Computed values

crystal	symmetry	system	functional	Sommerfeld coefficient γ [mJ/(mol K²)]	expt.
Ti3PtS3Se5	No. 156	-	PBEsol+DMFT	3.46	-
Hf3V	No. 225	-	PBEsol+DMFT	43.40	-
NbPd4	No. 87	(001) plane strained biaxially by -1.5%	PBEsol+DMFT	8.035	-
CoB	No. 194	-	PBEsol+DMFT	1.154	CoB (Pnma): Sommerfeld coefficient = 0.66 mJ/(mol K²)